Calculated properties

PBEsol predicts that Co4NbTi (#216) has a near-Fermi-level density of states (DOS, window half-width ≈ 0.2 eV) of 1.511 states/eV per atom.

r²SCAN+rVV10 predicts that the W(111)–single-layer GeSe interface (remark: the sheet didn't stay whole) has an unrelaxed work of separation W_sep of 4.403 J/m2 and a WF of the contact of 4.213 eV.